Calculated properties

CdIn2UCl8 (P2/m)
functional: r2SCAN+U shifted to the HSE06 gap
computed absorption onset energy minus bandgap: 0.57 eV
absorption threshold for vertical transitions at α = 10 μm⁻¹: 4.15 eV
optical absorption coefficient for vertical transitions at a wavelength of 589 nm: 0.00 per μm
ideal solar cell efficiency η (thickness L = 0.5 μm, direct absorption): 8.6 %

trigonal TaUKS6 (No. 149)
functional: r2SCAN+rVV10 shifted to the HSE06 gap
computed absorption onset energy minus bandgap: 0.14 eV
absorption threshold for vertical transitions at α = 10 μm⁻¹: 2.30 eV
optical absorption coefficient for vertical transitions at a wavelength of 589 nm: 2.6 per μm
ideal solar cell efficiency η (thickness L = 0.5 μm, direct absorption): 23.0 %

monoclinic MoTlHBr6 (No. 5)
functional: r2SCAN+U+rVV10 shifted to the HSE06 gap
computed absorption onset energy minus bandgap: 0.05 eV
absorption threshold for vertical transitions at α = 10 μm⁻¹: 1.73 eV
ideal solar cell efficiency η (thickness L = 0.5 μm, direct absorption): 22.8 %

rhombohedral Sc2Te3 (No. 148)
functional: r2SCAN+rVV10 shifted to the HSE06 gap
computed absorption onset energy minus bandgap: 0.22 eV
absorption threshold for vertical transitions at α = 10 μm⁻¹: 1.73 eV
optical absorption coefficient for vertical transitions at a wavelength of 589 nm: 25 per μm
ideal solar cell efficiency η (thickness L = 0.5 μm, direct absorption): 24.3 %

Ba4LaIr3O12 (C2/m)
functional: r2SCAN shifted to the HSE06 gap
computed absorption onset energy minus bandgap: 0.03 eV
absorption threshold for vertical transitions at α = 10 μm⁻¹: 1.35 eV
optical absorption coefficient for vertical transitions at a wavelength of 589 nm: 8.2 per μm
ideal solar cell efficiency η (thickness L = 0.5 μm, direct absorption): 32.7 %

rhombohedral SnIn2MnO6 (No. 146)
functional: r2SCAN+U shifted to the HSE06 gap
computed absorption onset energy minus bandgap: 1.27 eV
absorption threshold for vertical transitions at α = 10 μm⁻¹: 4.14 eV
optical absorption coefficient for vertical transitions at a wavelength of 589 nm: 0.39 per μm
ideal solar cell efficiency η (thickness L = 0.5 μm, direct absorption): 10.3 %

tetragonal Al2CuNaSe4 (No. 121)
functional: r2SCAN shifted to the HSE06 gap
computed absorption onset energy minus bandgap: 0.07 eV
absorption threshold for vertical transitions at α = 10 μm⁻¹: 3.46 eV
optical absorption coefficient for vertical transitions at a wavelength of 589 nm: 0.00 per μm
ideal solar cell efficiency η (thickness L = 0.5 μm, direct absorption): 14.7 %

tetragonal In2FeSe4 (No. 121)
functional: r2SCAN+rVV10 shifted to the HSE06 gap
computed absorption onset energy minus bandgap: 0.45 eV
absorption threshold for vertical transitions at α = 10 μm⁻¹: 2.76 eV
optical absorption coefficient for vertical transitions at a wavelength of 589 nm: 0.51 per μm
ideal solar cell efficiency η (thickness L = 0.5 μm, direct absorption): 15.9 %

orthorhombic SnAu2SrSe4 (No. 23)
functional: r2SCAN+rVV10 shifted to the HSE06 gap
computed absorption onset energy minus bandgap: 0.85 eV
absorption threshold for vertical transitions at α = 10 μm⁻¹: 2.47 eV
optical absorption coefficient for vertical transitions at a wavelength of 589 nm: 0.74 per μm
ideal solar cell efficiency η (thickness L = 0.5 μm, direct absorption): 13.2 %

monoclinic V5MnO12 (No. 5)
functional: r2SCAN+U shifted to the HSE06 gap
computed absorption onset energy minus bandgap: 0.12 eV
absorption threshold for vertical transitions at α = 10 μm⁻¹: 1.17 eV
optical absorption coefficient for vertical transitions at a wavelength of 589 nm: 16 per μm
ideal solar cell efficiency η (thickness L = 0.5 μm, direct absorption): 27.0 %

monoclinic VPaTlO5 (No. 15)
functional: r2SCAN shifted to the HSE06 gap
computed absorption onset energy minus bandgap: 0.10 eV
absorption threshold for vertical transitions at α = 10 μm⁻¹: 2.44 eV
optical absorption coefficient for vertical transitions at a wavelength of 589 nm: 0.00 per μm
ideal solar cell efficiency η (thickness L = 0.5 μm, direct absorption): 15.2 %

BeGeP2 (I-42d)
functional: r2SCAN shifted to the HSE06 gap
computed absorption onset energy minus bandgap: 1.26 eV
absorption threshold for vertical transitions at α = 10 μm⁻¹: 3.25 eV
optical absorption coefficient for vertical transitions at a wavelength of 589 nm: 0.00 per μm
ideal solar cell efficiency η (thickness L = 0.5 μm, direct absorption): 3.6 %

orthorhombic GaSr2SbSe5 (No. 36)
functional: r2SCAN+rVV10 shifted to the HSE06 gap
computed absorption onset energy minus bandgap: 0.65 eV
absorption threshold for vertical transitions at α = 10 μm⁻¹: 2.68 eV
optical absorption coefficient for vertical transitions at a wavelength of 589 nm: 1.6 per μm
ideal solar cell efficiency η (thickness L = 0.5 μm, direct absorption): 14.9 %

monoclinic CeLaK2Te4 (No. 10)
functional: r2SCAN+rVV10 shifted to the HSE06 gap
computed absorption onset energy minus bandgap: 1.01 eV
absorption threshold for vertical transitions at α = 10 μm⁻¹: 3.64 eV
optical absorption coefficient for vertical transitions at a wavelength of 589 nm: 0.00 per μm
ideal solar cell efficiency η (thickness L = 0.5 μm, direct absorption): 5.5 %

monoclinic USrRb2Te4 (No. 10)
functional: r2SCAN+rVV10 shifted to the HSE06 gap
computed absorption onset energy minus bandgap: 0.54 eV
absorption threshold for vertical transitions at α = 10 μm⁻¹: 2.70 eV
optical absorption coefficient for vertical transitions at a wavelength of 589 nm: 1.1 per μm
ideal solar cell efficiency η (thickness L = 0.5 μm, direct absorption): 12.9 %

rhombohedral NiTi3Sb2P6O24 (No. 146)
functional: r2SCAN+U shifted to the HSE06 gap
computed absorption onset energy minus bandgap: 0.01 eV
absorption threshold for vertical transitions at α = 10 μm⁻¹: 2.03 eV
ideal solar cell efficiency η (thickness L = 0.5 μm, direct absorption): 10.5 %

TlBiMg2O6 (R3)
functional: r2SCAN shifted to the HSE06 gap
computed absorption onset energy minus bandgap: 0.22 eV
absorption threshold for vertical transitions at α = 10 μm⁻¹: 2.89 eV
optical absorption coefficient for vertical transitions at a wavelength of 589 nm: 0.63 per μm
ideal solar cell efficiency η (thickness L = 0.5 μm, direct absorption): 17.0 %

tetragonal Ga2ZnTe4 (No. 121)
functional: r2SCAN shifted to the HSE06 gap+SOC
computed absorption onset energy minus bandgap: 0.26 eV
absorption threshold for vertical transitions at α = 10 μm⁻¹: 2.26 eV
optical absorption coefficient for vertical transitions at a wavelength of 589 nm: 6.0 per μm
ideal solar cell efficiency η (thickness L = 0.5 μm, direct absorption): 25.0 %

tetragonal Mo2ScCaO8 (No. 82)
functional: r2SCAN+U shifted to the HSE06 gap
computed absorption onset energy minus bandgap: 0.06 eV
absorption threshold for vertical transitions at α = 10 μm⁻¹: 2.00 eV
optical absorption coefficient for vertical transitions at a wavelength of 589 nm: 5.5 per μm
ideal solar cell efficiency η (thickness L = 0.5 μm, direct absorption): 15.4 %

Rb3LiPa2Te6 (C2/m)
functional: r2SCAN+rVV10 shifted to the HSE06 gap
computed absorption onset energy minus bandgap: 0.01 eV
absorption threshold for vertical transitions at α = 10 μm⁻¹: 3.69 eV
optical absorption coefficient for vertical transitions at a wavelength of 589 nm: 0.00 per μm
ideal solar cell efficiency η (thickness L = 0.5 μm, direct absorption): 6.7 %

orthorhombic CuBaSi2As3 (No. 62)
functional: r2SCAN shifted to the HSE06 gap
computed absorption onset energy minus bandgap: 0.75 eV
absorption threshold for vertical transitions at α = 10 μm⁻¹: 2.51 eV
optical absorption coefficient for vertical transitions at a wavelength of 589 nm: 2.4 per μm
ideal solar cell efficiency η (thickness L = 0.5 μm, direct absorption): 14.8 %

Tl5NpO6 (C2/m)
functional: r2SCAN shifted to the HSE06 gap
computed absorption onset energy minus bandgap: 0.49 eV
absorption threshold for vertical transitions at α = 10 μm⁻¹: 3.58 eV
optical absorption coefficient for vertical transitions at a wavelength of 589 nm: 0.0094 per μm
ideal solar cell efficiency η (thickness L = 0.5 μm, direct absorption): 8.2 %

rhombohedral NaAtBr2 (No. 166)
functional: r2SCAN shifted to the HSE06 gap+SOC
computed absorption onset energy minus bandgap: 0.78 eV
absorption threshold for vertical transitions at α = 10 μm⁻¹: 3.93 eV
optical absorption coefficient for vertical transitions at a wavelength of 589 nm: 0.98 per μm
ideal solar cell efficiency η (thickness L = 0.5 μm, direct absorption): 15.9 %

orthorhombic GaBa2AsTe5 (No. 36)
functional: r2SCAN+rVV10 shifted to the HSE06 gap
computed absorption onset energy minus bandgap: 0.27 eV
absorption threshold for vertical transitions at α = 10 μm⁻¹: 2.15 eV
optical absorption coefficient for vertical transitions at a wavelength of 589 nm: 9.3 per μm
ideal solar cell efficiency η (thickness L = 0.5 μm, direct absorption): 24.6 %

triclinic Ti12Bi15CaO48 (No. 1)
functional: r2SCAN shifted to the HSE06 gap
computed absorption onset energy minus bandgap: 0.14 eV
absorption threshold for vertical transitions at α = 10 μm⁻¹: 4.13 eV
optical absorption coefficient for vertical transitions at a wavelength of 589 nm: 3.6 per μm
ideal solar cell efficiency η (thickness L = 0.5 μm, direct absorption): 20.9 %

orthorhombic AlNaK2P2 (No. 72)
functional: r2SCAN+rVV10 shifted to the HSE06 gap
computed absorption onset energy minus bandgap: 0.34 eV
absorption threshold for vertical transitions at α = 10 μm⁻¹: 3.11 eV
optical absorption coefficient for vertical transitions at a wavelength of 589 nm: 0.00 per μm
ideal solar cell efficiency η (thickness L = 0.5 μm, direct absorption): 6.2 %

triclinic Na6PF12 (No. 2)
functional: r2SCAN shifted to the HSE06 gap
computed absorption onset energy minus bandgap: 0.01 eV
absorption threshold for vertical transitions at α = 10 μm⁻¹: 2.38 eV
optical absorption coefficient for vertical transitions at a wavelength of 589 nm: 0.00 per μm
ideal solar cell efficiency η (thickness L = 0.5 μm, direct absorption): 14.8 %

AgBSe2 (P-1)
functional: r2SCAN+rVV10 shifted to the HSE06 gap
computed absorption onset energy minus bandgap: 0.04 eV
absorption threshold for vertical transitions at α = 10 μm⁻¹: 2.51 eV
optical absorption coefficient for vertical transitions at a wavelength of 589 nm: 2.3 per μm
ideal solar cell efficiency η (thickness L = 0.5 μm, direct absorption): 26.1 %

monoclinic Ag2CeCs2Te4 (No. 12)
functional: r2SCAN+rVV10 shifted to the HSE06 gap
computed absorption onset energy minus bandgap: 0.37 eV
absorption threshold for vertical transitions at α = 10 μm⁻¹: 1.64 eV
optical absorption coefficient for vertical transitions at a wavelength of 589 nm: 24 per μm
ideal solar cell efficiency η (thickness L = 0.5 μm, direct absorption): 16.3 %

hexagonal LuCsTe2 (No. 194)
functional: r2SCAN shifted to the HSE06 gap+SOC
computed absorption onset energy minus bandgap: 0.96 eV
absorption threshold for vertical transitions at α = 10 μm⁻¹: 2.82 eV
optical absorption coefficient for vertical transitions at a wavelength of 589 nm: 0.00 per μm
ideal solar cell efficiency η (thickness L = 0.5 μm, direct absorption): 6.3 %

orthorhombic AuLuPbS3 (No. 63)
functional: r2SCAN shifted to the HSE06 gap+SOC
computed absorption onset energy minus bandgap: 0.53 eV
absorption threshold for vertical transitions at α = 10 μm⁻¹: 2.37 eV
optical absorption coefficient for vertical transitions at a wavelength of 589 nm: 2.0 per μm
ideal solar cell efficiency η (thickness L = 0.5 μm, direct absorption): 15.9 %

tetragonal TiCrF6 (No. 139)
functional: r2SCAN+U shifted to the HSE06 gap
computed absorption onset energy minus bandgap: 0.98 eV
absorption threshold for vertical transitions at α = 10 μm⁻¹: 3.23 eV
optical absorption coefficient for vertical transitions at a wavelength of 589 nm: 0.39 per μm
ideal solar cell efficiency η (thickness L = 0.5 μm, direct absorption): 7.9 %